Computed values

Ba2IrPt3Sb4 [P-4m2] was studied in r²SCAN, where its absorption cross section per unit volume of a small sphere in water from 400 to 700 nm equals 23 μm²/μm³ and its absorption cross section per unit volume of a small sphere in water from 700 to 1350 nm equals 6.8 μm²/μm³.
SrAg2F8 [I422, #97] was studied in r²SCAN (remark: signs depend on the cell's orientation), where its Pockels coefficient r41 equals -0.85 pm/V.
Within r²SCAN+rVV10 with HSE06 band edges, the copper vacancy (VCu) in sulvanite-type Cu3NbTe4 (at the defect's most favorable μ limit) is found to have a defect formation energy of the 0 charge state for E_F at the valence band edge of 1.19 eV and a defect formation energy of the -1 charge state for E_F at the valence band edge of 1.27 eV.
Within r²SCAN, La4RhIrAu2 [P2/m, #10] is found to have a reflectance at a wavelength of 450 nm of 42 %, a reflectance at a wavelength of 550 nm of 50 %, a reflectance at a wavelength of 633 nm of 62 % and a reflectance at a wavelength of 650 nm of 63 %.